Calculations on CaNiN (P42/mmc) with DFT-r2SCAN yield a r2SCAN work of adhesion to Al(111) of 0.80 J/m^2, an interface energy γ_int with the (111) face of aluminum from r²SCAN of 1.59 J/m^2 and a Wad/W_coh with Al(111) (r2SCAN) of 0.42.